Simulation summary

| compound | space group | functional | result |
|---|---|---|---|
| Ir2CuAl | P4mm | HSE03 | calculated band gap 0.00 eV |
| MgLaGe | P4/nmm, tetragonal | DFT (r2SCAN) | average interband contribution to Im(ε) in the 800–2500 nm range 14 |